Q: What does r²SCANh give for Ba12 O48 Si1 Sr4 Ti15 (No. 8)?
A: The theoretical VBM–CBM gap is 3.14 eV.

Q: What does r²SCAN give for ordered Mg0.75Zn0.25O (No. 25) (under 16 GPa)?
A: The theoretical VBM–CBM gap is 2.68 eV.

Q: What does r²SCAN give for Ag5 Ca1 Y4 (No. 123)?
A: The ε2^inter(0.5 eV) is 89, the ε2^inter(0.75 eV) is 47, the ε2^inter(1 eV) is 19, the ε2^inter(1.25 eV) is 8.8, the ε2^inter(1.5 eV) is 6.4 and the ε2^inter(2 eV) is 5.1.

Task: estimate the HSE06 result for Sc4SnSe3 (Cmmm).
Answer: heat of formation -1.49 eV atom⁻¹

Q: What does r²SCAN give for Mo1 Nb2 O8 (No. 1) (remark: signs depend on the cell's orientation)?
A: The linear electrooptic coefficient r11 (electronic only) is 1.74 pm/V, the linear electrooptic coefficient r53 (electronic only) is 0.57 pm/V, the linear electrooptic coefficient r43 (electronic only) is 0.66 pm/V, the linear electrooptic coefficient r22 (electronic only) is 1.18 pm/V, the linear electrooptic coefficient r32 (electronic only) is 0.55 pm/V and the linear electrooptic coefficient r31 (electronic only) is 0.49 pm/V.

Q: What does r²SCAN give for Zr3Ni8Cu (R3m)?
A: The ρλ figure of merit along the worst transport axis is 34.5 ×10⁻¹⁶ Ω m².

Q: What does r²SCAN give for B2 La3 N3 Ni2 (No. 139)?
A: The elastic shear modulus is 72 GPa and the elastic modulus is 187 GPa.

Q: What does r²SCAN give for Ga4 In1 Pd3 Sr2 (No. 115)?
A: The electric field gradient Vzz at Sr is 2.30 ×10²¹ V/m², the quadrupole asymmetry parameter for strontium is 0.50, the magnitude of e²qQ/h at the Sr site is 17.0 MHz, the highest nuclear quadrupole resonance frequency of strontium is 2.77 MHz, the electric field gradient Vzz at In is -5.19 ×10²¹ V/m² and the quadrupole asymmetry parameter for indium is 0.00.

Task: estimate the r²SCAN result for In1 S4 Sn1 Zn1 (No. 74).
Answer: occupied Sn 5s band center relative to the Fermi level -6.82 eV, 5p-projected electron count per Sn site in the occupied bands 1.8, 3p-projected electron count per S site in the occupied bands 4.8 and occupied S 3p band center relative to the Fermi level -3.99 eV

Task: estimate the r²SCAN result for Ag4 Ca5 (No. 12).
Answer: PDOS(EF) of calcium 3d orbitals per eV per atom of Ca 0.55 and PDOS(EF) of silver 4d orbitals per eV per atom of Ag 0.026

Task: estimate the r²SCAN+rVV10 result for Ge1 Ni9 V2 (No. 123).
Answer: average DOS within approximately ±0.4 eV of the Fermi level 0.856 states/eV per atom, spin polarisation near the Fermi level 39.62 % and highest spin moment of any atom 0.661 Bohr magnetons

Q: What does r²SCAN+rVV10 give for the tetragonal InGaSb2(112) [zincblende (110)]/chalcopyrite AgAlTe2(110) interface, coincidence cell 2 (remark: not checked against measurements)?
A: The valence band lineup (film measured from the substrate) is 0.75 eV and the conduction band lineup (film measured from the substrate) is -0.98 eV.

Task: estimate the r²SCAN+SOC result for holes in Ag1 La1 O2 (No. 194).
Answer: Seebeck coefficient at room temperature and a carrier concentration of 1e+18 cm⁻³ 758 μV K⁻¹, Seebeck coefficient at room temperature and a carrier concentration of 1e+19 cm⁻³ 560 μV K⁻¹, Seebeck coefficient at room temperature and a carrier concentration of 1e+20 cm⁻³ 362 μV K⁻¹ and Seebeck coefficient at room temperature and a carrier concentration of 1e+21 cm⁻³ 172 μV K⁻¹

Task: estimate the r²SCAN+U result for Ca5 Co2 O12 Sc2 (No. 5).
Answer: effective mass of electrons 8.30 m_0

Q: What does r²SCAN+SOC give for n-type carriers in B1 Br1 Mg2 N2 (No. 15)?
A: The maximum PF/τ at room temperature is 2.5 ×10¹⁰ W/(m K² s), the maximum PF/τ at 600 K is 6.8 ×10¹⁰ W/(m K² s) and the maximum PF/τ at 900 K is 12 ×10¹⁰ W/(m K² s).

Task: estimate the r²SCAN result for Y4RuIr (C2/c).
Answer: V/N 25.1 A^3/atom

Task: estimate the r²SCAN result for Cu2 Eu1 F2 Se2 Sr1 (No. 99).
Answer: spacing between the uppermost valence band and the next one of like spin 0.00 eV and magnitude of the VBM offset between spin channels 1.31 eV

Task: estimate the r²SCAN shifted to the HSE06 gap result for PN2H (P212121).
Answer: na(589 nm) 1.93, nb(589 nm) 1.85 and refractive index at 589 nm for light polarized along c 1.86

Q: What does r²SCAN shifted to the HSE06 gap give for Rb3NaCu2F9 (P-3m1)?
A: The static refractive index n(0) is 2.32, the electronic part of the relative permittivity (εel) is 5.37, the birefringence in the long-wavelength limit is 1.471, the optical birefringence at 589 nm is 1.804 and the photon energy at which the direct absorption coefficient reaches 1 μm⁻¹ is 1.04 eV.

Q: What does r²SCAN give for B-Ta2O5 (C2/c)?
A: The mean linear CTE at room temperature is 3.3 10⁻⁶/K, the mean coefficient of linear thermal expansion from 300 to 1000 K is 4.3 10⁻⁶/K, the coefficient of thermal expansion at room temperature in the full quasiharmonic approximation is 3.3 10⁻⁶/K, the average Gruneisen parameter at room temperature is 0.49, the (∂P/∂T)_V at room temperature is 1.3 MPa/K and the zero-point volume expansion is 0.49 % of volume.
Experiment gives Ta2O5 (β) a linear thermal expansion coefficient of 2.4 10⁻⁶/K (300 K).

Q: What does r²SCAN give for ordered Mg0.4Zn0.6Se0.2S0.8(001) (No. 119) (a half-occupied layer of Zn termination above S, Zn, S and Mg, from the bulk band edges)?
A: The surface EA is 3.26 eV.

Task: estimate the LDA result for Ag1 Cr3 Se8 (No. 12).
Answer: average DOS within approximately ±0.4 eV of the Fermi level 0.425 states/eV per atom, spin polarisation near the Fermi level 32.98 % and highest spin moment of any atom 2.887 Bohr magnetons

Task: estimate the r²SCAN+rVV10 result for Ge1 Pb1 S4 Sr1 (No. 11).
Answer: effective mass of electrons 0.61 m_0

Q: What does r²SCAN give for Ti1 Zn1 (No. 51)?
A: The real part of the dielectric constant at a wavelength of 633 nm is 4.6 and the optical dielectric constant (imaginary part, 633 nm) is 25.